{"formula": "Sr2LaCu2GaO7", "sg": "Ima2", "case": "(310) surface, ending in Cu over Ga, from the bulk band edges", "xc": "r²SCAN", "surface EA [eV]": 3.6}
{"formula": "PdGaO2", "sg": "P63/mmc", "case": "V_Ga (q = 0), relative to the pure elements, supercell of 32 atoms", "xc": "PBEsol", "energy of formation [eV]": 6.3}
{"formula": "DyAuPb", "sg": "F-43m", "case": "valence-band holes", "xc": "r²SCAN with spin–orbit coupling", "remark": "The undoped crystal's own electrons and holes change the coefficient by 10 μV/K or more up to 10²⁰ per cm³ at 300 K, up to 10²⁰ at 600 K and up to 10²⁰ at 900 K, and the second set's often at heavier doping and lower temperature too. Those values, of which some even have their sign reversed, hang on the overlap, and on giving electrons and holes the same relaxation time. r2SCAN can close a real gap. In the DFT code and without spin-orbit coupling, HSE06 gives these bands no gap", "(PF/τ)_max (300 K) [×10¹⁰ W/(m K² s)]": 2.5, "(PF/τ)_max (600 K) [×10¹⁰ W/(m K² s)]": 9.0, "(PF/τ)_max (900 K) [×10¹⁰ W/(m K² s)]": 18}
{"formula": "BaAl2Zr2O8", "sg": "P-3", "xc": "PBEsol", "conduction-band effective mass [m_e]": 0.54}